Task: estimate the r2SCAN+rVV10 result for C16H6O10V2 in I4122.
Answer: energy above hull 181 meV/atom, cohesive energy 5.93 eV/atom and density 1.14 g/cm³

Task: estimate the r2SCAN result for Cr1 Li2 S4 U1 in P2/m.
Answer: sizes of spin moments (with spin-orbit coupling, Cr) 3.39 μB, sizes of spin moments (with spin-orbit coupling, U) 1.93 μB and net spin moment (with spin-orbit coupling) 5.90 μB per formula unit